Simulation summary

Task: estimate the DFT-PBEsol result for SrCu3Ag2 in No. 191.
Answer: lowest optical phonon at the zone centre (negative if imaginary) 48.47 cm⁻¹, resistivity from phonons at 300 K (in the basal plane) 13.84 μΩ cm, resistivity from phonons at 300 K (along c) 5.986 μΩ cm, electron-phonon coupling constant λ 0.264 and electrons' mean free path at 300 K 13.22 nm

Task: estimate the DFT-PBEsol result for ScGa2AlSb4 in No. 12.
Answer: lowest optical phonon at the zone centre (negative if imaginary) 40.07 cm⁻¹

Q: What does DFT-r2SCAN give for YRh2PtB in No. 123?
A: The lowest optical phonon at the zone centre (negative if imaginary) is 77.98 cm⁻¹.

Q: What does SevenNet-l3i5 (machine-learned potential) give for Ca2Sc2Si2O in No. 139?
A: The lowest optical phonon at the zone centre (negative if imaginary) is 126.3 cm⁻¹.

Task: estimate the DFT-PBEsol result for K4H2ClBr in No. 10 (at 4 GPa).
Answer: lowest optical phonon at the zone centre (negative if imaginary) 51.09 cm⁻¹, mean electronic relative permittivity 2.833 and long-wavelength refractive index (mean over directions) 1.683

Task: estimate the MACE-MPA-0 (machine-learned potential) result for LiYSSe in No. 160.
Answer: lowest optical phonon at the zone centre (negative if imaginary) 124.2 cm⁻¹

Task: estimate the rev-vdW-DF2 result for MgIrCuAl in F-43m.
Answer: lowest optical phonon at the zone centre (negative if imaginary) 121.6 cm⁻¹

Q: What does MACE-MPA-0 (machine-learned potential) give for NbTa2C2 in No. 166 (on the lattice of NbV2C2)?
A: The lowest optical phonon at the zone centre (negative if imaginary) is 124.0 cm⁻¹.